Simulation summary

At the r²SCAN level, intermetallic Pt₂ZrGa (#63) shows an unscreened Drude plasma energy of 3.74 eV, a smallest principal Drude plasma energy ħω_p of 2.05 eV, a lowest bulk plasmon energy of 14.40 eV, a total solar absorptance of an opaque surface of 48 %, a daylight transmission at 10 nm thickness of 21 % and a spectral width of the hyperbolic regime of 0.48 eV. At the r²SCAN level, Zr5Ge2Sb (I4/mcm) shows an unscreened Drude plasma energy of 2.40 eV, a smallest principal Drude plasma energy ħω_p of 2.10 eV, a lowest bulk plasmon energy of 17.23 eV, a total solar absorptance of an opaque surface of 49 %, a daylight transmission at 10 nm thickness of 29 % and a spectral width of the hyperbolic regime of 0.00 eV. According to r²SCAN, palladium platinum arsenide (Pd₂PtAs) (#63) has an unscreened Drude plasma energy of 4.67 eV, a smallest principal Drude plasma energy ħω_p of 3.90 eV, a plasmonic FOM (−Re ε/Im ε) at 633 nm of 0.18, a total solar absorptance of an opaque surface of 41 %, a daylight transmission at 10 nm thickness of 28 % and a spectral width of the hyperbolic regime of 0.00 eV. According to r²SCAN, CeTcPH (#129) has an unscreened Drude plasma energy of 2.42 eV, a smallest principal Drude plasma energy ħω_p of 1.59 eV, a lowest bulk plasmon energy of 16.96 eV, a total solar absorptance of an opaque surface of 51 %, a daylight transmission at 10 nm thickness of 32 % and a spectral width of the hyperbolic regime of 0.00 eV. According to r²SCAN, scandium hafnium copper silicide (ScHf₂Cu₄Si₄) (#71) has an unscreened Drude plasma energy of 3.39 eV, a smallest principal Drude plasma energy ħω_p of 2.63 eV, a lowest bulk plasmon energy of 17.49 eV, a total solar absorptance of an opaque surface of 49 %, a daylight transmission at 10 nm thickness of 21 % and a spectral width of the hyperbolic regime of 0.00 eV. At the r²SCAN level, Th2Ge (I4/mcm) shows an unscreened Drude plasma energy of 3.91 eV, a smallest principal Drude plasma energy ħω_p of 3.50 eV, a lowest bulk plasmon energy of 14.15 eV, a plasmonic FOM (−Re ε/Im ε) at 633 nm of 0.24, a total solar absorptance of an opaque surface of 35 % and a daylight transmission at 10 nm thickness of 16 %. According to r²SCAN, Hf2RuIn (P4/mmm) has an unscreened Drude plasma energy of 3.84 eV, a smallest principal Drude plasma energy ħω_p of 3.54 eV, a lowest bulk plasmon energy of 12.94 eV, a total solar absorptance of an opaque surface of 46 %, a daylight transmission at 10 nm thickness of 18 % and a spectral width of the hyperbolic regime of 0.00 eV. At the r2SCAN+rVV10 level, indium iridium telluride (InIr₄Te₈) (#216) shows an unscreened Drude plasma energy of 1.31 eV, a lowest bulk plasmon energy of 18.07 eV, a total solar absorptance of an opaque surface of 59 %, a daylight transmission at 10 nm thickness of 35 % and a mean imaginary dielectric constant ε₂ due to interband transitions at wavelengths of 800 to 2500 nm of 13. At the r2SCAN+rVV10 level, calcium yttrium telluride (CaY₂Te₃) (#71) shows an unscreened Drude plasma energy of 4.42 eV, a smallest principal Drude plasma energy ħω_p of 3.70 eV, a lowest bulk plasmon energy of 1.81 eV, an above-plasmon transparency window width of 0.00 eV, a total solar absorptance of an opaque surface of 54 % and a daylight transmission at 10 nm thickness of 82 %. At the r²SCAN level, Ba2InTiO6 (Fm-3m) shows an unscreened Drude plasma energy of 1.88 eV, a lowest bulk plasmon energy of 1.24 eV, an above-plasmon transparency window width of 2.81 eV, a total solar absorptance of an opaque surface of 79 %, a daylight transmission at 10 nm thickness of 95 % and a mean imaginary dielectric constant ε₂ due to interband transitions at wavelengths of 800 to 2500 nm of 1.4. According to r²SCAN, intermetallic Y₃MgAl₈ (#160) has an unscreened Drude plasma energy of 3.28 eV, a smallest principal Drude plasma energy ħω_p of 2.87 eV, a lowest bulk plasmon energy of 14.40 eV, a plasmonic FOM (−Re ε/Im ε) at 633 nm of 0.03, a total solar absorptance of an opaque surface of 37 % and a daylight transmission at 10 nm thickness of 14 %. At the r²SCAN level, ScPd2Cu2 (C2/m) shows an unscreened Drude plasma energy of 5.13 eV, a smallest principal Drude plasma energy ħω_p of 4.78 eV, a lowest bulk plasmon energy of 9.32 eV, a total solar absorptance of an opaque surface of 42 %, a daylight transmission at 10 nm thickness of 25 % and a spectral width of the hyperbolic regime of 0.00 eV. According to r²SCAN, samarium platinum germanide (SmPtGe₂) (#71) has an unscreened Drude plasma energy of 3.48 eV, a smallest principal Drude plasma energy ħω_p of 2.52 eV, a lowest bulk plasmon energy of 15.99 eV, a total solar absorptance of an opaque surface of 49 %, a daylight transmission at 10 nm thickness of 25 % and a spectral width of the hyperbolic regime of 0.00 eV. According to r²SCAN, hafnium nickel carbide (Hf₃NiC) (#63) has an unscreened Drude plasma energy of 2.83 eV, a smallest principal Drude plasma energy ħω_p of 1.88 eV, a lowest bulk plasmon energy of 18.72 eV, a plasmonic FOM (−Re ε/Im ε) at 633 nm of 0.22, a total solar absorptance of an opaque surface of 44 % and a daylight transmission at 10 nm thickness of 28 %. According to r²SCAN, intermetallic Ag₃Zn₄ (#176) has an unscreened Drude plasma energy of 7.39 eV, a smallest principal Drude plasma energy ħω_p of 6.68 eV, a lowest bulk plasmon energy of 9.48 eV, a plasmonic FOM (−Re ε/Im ε) at 633 nm of 2.2, a total solar absorptance of an opaque surface of 19 % and a daylight transmission at 10 nm thickness of 36 %. According to r²SCAN, intermetallic Y₄Pd₁₂Ga (#229) has an unscreened Drude plasma energy of 3.25 eV, a lowest bulk plasmon energy of 10.11 eV, a total solar absorptance of an opaque surface of 45 %, a daylight transmission at 10 nm thickness of 17 % and a mean imaginary dielectric constant ε₂ due to interband transitions at wavelengths of 800 to 2500 nm of 26. At the r²SCAN level, intermetallic Mo₂Pt (#141) shows an unscreened Drude plasma energy of 4.85 eV, a smallest principal Drude plasma energy ħω_p of 3.71 eV, a lowest bulk plasmon energy of 13.23 eV, a plasmonic FOM (−Re ε/Im ε) at 633 nm of 0.32, a total solar absorptance of an opaque surface of 30 % and a daylight transmission at 10 nm thickness of 14 %. At the r²SCAN level, intermetallic Mg₂AuZn (#11) shows an unscreened Drude plasma energy of 6.71 eV, a smallest principal Drude plasma energy ħω_p of 5.97 eV, a lowest bulk plasmon energy of 9.95 eV, a plasmonic FOM (−Re ε/Im ε) at 633 nm of 0.89, a total solar absorptance of an opaque surface of 23 % and a daylight transmission at 10 nm thickness of 22 %. At the r²SCAN level, intermetallic Sr₃Cu₂Sn₄ (#12) shows an unscreened Drude plasma energy of 3.17 eV, a smallest principal Drude plasma energy ħω_p of 1.93 eV, a lowest bulk plasmon energy of 11.56 eV, a total solar absorptance of an opaque surface of 55 %, a daylight transmission at 10 nm thickness of 32 % and a spectral width of the hyperbolic regime of 0.08 eV. At the r²SCAN level, Zr10Bi7 (P-31m) shows an unscreened Drude plasma energy of 2.11 eV, a smallest principal Drude plasma energy ħω_p of 1.94 eV, a lowest bulk plasmon energy of 16.96 eV, a plasmonic FOM (−Re ε/Im ε) at 633 nm of 0.02, a total solar absorptance of an opaque surface of 46 % and a daylight transmission at 10 nm thickness of 28 %. According to r²SCAN, Ti₅Si₂P (#140) has an unscreened Drude plasma energy of 2.64 eV, a smallest principal Drude plasma energy ħω_p of 2.44 eV, a lowest bulk plasmon energy of 18.87 eV, a total solar absorptance of an opaque surface of 46 %, a daylight transmission at 10 nm thickness of 25 % and a spectral width of the hyperbolic regime of 0.00 eV. According to r²SCAN, intermetallic Au₂NbGa (#123) has an unscreened Drude plasma energy of 6.38 eV, a smallest principal Drude plasma energy ħω_p of 5.10 eV, a lowest bulk plasmon energy of 12.86 eV, a plasmonic FOM (−Re ε/Im ε) at 633 nm of 0.14, a total solar absorptance of an opaque surface of 34 % and a daylight transmission at 10 nm thickness of 19 %. According to r²SCAN, TbS2 (P4/nmm) has an unscreened Drude plasma energy of 5.41 eV, a smallest principal Drude plasma energy ħω_p of 0.20 eV, a lowest bulk plasmon energy of 2.52 eV, an above-plasmon transparency window width of 0.00 eV, a plasmonic FOM (−Re ε/Im ε) at 633 nm of 0.18 and a total solar absorptance of an opaque surface of 46 %. According to r²SCAN, La₂Ni₄GeP₃ (#99) has an unscreened Drude plasma energy of 4.03 eV, a smallest principal Drude plasma energy ħω_p of 3.90 eV, a lowest bulk plasmon energy of 16.11 eV, a plasmonic FOM (−Re ε/Im ε) at 633 nm of 0.06, a total solar absorptance of an opaque surface of 47 % and a daylight transmission at 10 nm thickness of 37 %.